First-principles data

compound & space group & functional & result \\
\hline
Zr$_6$CI$_{14}$ & #64 & r2SCAN with spin–orbit coupling & hole-band spin splitting 0.00 meV; k-linear spin-splitting coefficient of the valence band 0.00 eV Å; spin-splitting energy ΔE (CB) 0.00 meV; spin-splitting strength α in the conduction band 0.00 eV Å \\
Ag$_2$TlKI$_4$ & #23 & r2SCAN with spin–orbit coupling & hole-band spin splitting 10 meV; k-linear spin-splitting coefficient of the valence band 0.30 eV Å; spin-splitting energy ΔE (CB) 15 meV; spin-splitting strength α in the conduction band 0.09 eV Å \\
TiS2I2 & C2/m & r2SCAN with spin–orbit coupling & hole-band spin splitting 0.00 meV; k-linear spin-splitting coefficient of the valence band 0.00 eV Å; spin-splitting energy ΔE (CB) 0.00 meV; spin-splitting strength α in the conduction band 0.00 eV Å \\
ZnNaAsSe$_3$ & #11 & r2SCAN with spin–orbit coupling & hole-band spin splitting 0.00 meV; k-linear spin-splitting coefficient of the valence band 0.00 eV Å; spin-splitting energy ΔE (CB) 0.00 meV; spin-splitting strength α in the conduction band 0.00 eV Å \\
Ag2Cr2O7 & C2/m & r2SCAN with spin–orbit coupling & hole-band spin splitting 0.00 meV; k-linear spin-splitting coefficient of the valence band 0.00 eV Å; spin-splitting energy ΔE (CB) 0.00 meV; spin-splitting strength α in the conduction band 0.00 eV Å \\
C$_9$H$_4$Cl$_6$O$_4$ & #4 & r2SCAN with spin–orbit coupling & hole-band spin splitting 0.00 meV; spin-splitting energy ΔE (CB) 0.00 meV \\
CaPdAs & Pnma & r2SCAN with spin–orbit coupling & hole-band spin splitting 0.00 meV; k-linear spin-splitting coefficient of the valence band 0.00 eV Å; spin-splitting energy ΔE (CB) 0.00 meV; spin-splitting strength α in the conduction band 0.00 eV Å \\
BiRhSe$_3$O$_9$ & #19 & r2SCAN with spin–orbit coupling & hole-band spin splitting 21 meV; k-linear spin-splitting coefficient of the valence band 0.15 eV Å; spin-splitting energy ΔE (CB) 150 meV; spin-splitting strength α in the conduction band 0.69 eV Å \\
Rh$_4$InLiO$_8$ & #216 & r2SCAN with spin–orbit coupling & hole-band spin splitting 3 meV; spin-splitting energy ΔE (CB) 0.00 meV \\
C$_7$H$_{13}$NO$_4$ & #7 & r2SCAN with spin–orbit coupling & hole-band spin splitting 1 meV; spin-splitting energy ΔE (CB) 0.00 meV \\
C$_{14}$H$_{20}$N$_2$NaO$_2$P & #9 & r2SCAN with spin–orbit coupling & hole-band spin splitting 0.00 meV; spin-splitting energy ΔE (CB) 0.00 meV \\
ordered Ba$_{1.5}$Sr$_{0.5}$ReN$_3$ & #164 & r2SCAN with spin–orbit coupling & hole-band spin splitting 0.00 meV; k-linear spin-splitting coefficient of the valence band 0.00 eV Å; spin-splitting energy ΔE (CB) 0.00 meV; spin-splitting strength α in the conduction band 0.00 eV Å \\
Al$_{13}$In$_3$S$_{21}$ & #8 & r2SCAN with spin–orbit coupling & hole-band spin splitting 2 meV; spin-splitting energy ΔE (CB) 31 meV \\
C2H7AgN6O & P21/c & r2SCAN with spin–orbit coupling & hole-band spin splitting 0.00 meV; k-linear spin-splitting coefficient of the valence band 0.00 eV Å; spin-splitting energy ΔE (CB) 0.00 meV; spin-splitting strength α in the conduction band 0.00 eV Å \\
Ti$_2$O(AsO$_4$)$_2$·H$_2$O & #5 & r2SCAN with spin–orbit coupling & hole-band spin splitting 0.00 meV; spin-splitting energy ΔE (CB) 22 meV \\
C11H16N2O5S & P-1 & r2SCAN with spin–orbit coupling & hole-band spin splitting 0.00 meV; k-linear spin-splitting coefficient of the valence band 0.00 eV Å; spin-splitting energy ΔE (CB) 0.00 meV; spin-splitting strength α in the conduction band 0.00 eV Å \\